Simulation summary

PBE gives La3Co2Ga2 (space group Pbcm) a magnetic moment of 0.00 μB/formula unit. PBE+U gives Sr₄V₂CO₉ (space group No. 44) (remark: another spin order may be lower) a magnetic moment of 4.0 μB/formula unit. PBE gives RePt8Pb (space group P4/m) a net magnetic moment of 0.00 μB/formula unit. r²SCAN predicts that VW2CP (space group Cmcm) has a net moment of 0.00 μB/formula unit. PBE predicts that Co₃Ir (space group No. 44) has a magnetic moment of 5.24 μB/formula unit. r²SCAN predicts that HfTiPbN (space group No. 187) (remark: the magnetic order is undecided) has a total spin moment per formula unit of 0.00 μB. r²SCAN predicts that LiIrP (space group P4/nmm) has a total spin moment of 0.00 μB per formula unit. HISS predicts that HoAgTe2 (space group P-421m) (remark: other calculations of this phase find no net moment) has a net magnetic moment of 4.0 μB per formula unit. r²SCAN predicts that Cs₂TlNiF₆ (space group No. 225) (remark: another spin order may be lower) has a net moment per formula unit of 1.0 μB. r²SCAN predicts that Fe3Co2Pt7 (space group P-4m2) (remark: another spin order may be lower) has a magnetic moment of 16.31 μB/formula unit. BEEF-vdW gives LiMnZrS₄ (space group No. 74) (remark: another spin order may be lower) a total spin moment of 4.00 μB per formula unit. r²SCAN predicts that Am(CO3)F (space group P-62m) has a total spin moment per formula unit of 2.00 μB. r2SCAN+rVV10 predicts that Li₂SnTeO₆ (space group No. 34) has a magnetic moment of 0.00 μB/formula unit. r²SCAN predicts that LiAl3SiSb2 (space group P3m1) has a net magnetic moment of 0.00 μB per formula unit. HSE06+D3 gives ScW₇S₁₆ (space group No. 187) (remark: the magnetic order is undecided) a magnetic moment of 0.00 μB/formula unit. r²SCAN predicts that Zr₂SbAs (space group No. 160) has a total spin moment of 0.00 μB per formula unit.